According to RPBE, PtCu3 (#221) has a unit-cell volume of 53.28 Å³ and a number of atoms in the cell of 4. At the GGA-PBEsol level, Hg6S2TeSe3 (P1) shows a unit-cell volume (12 atoms) of 341.7 Å³.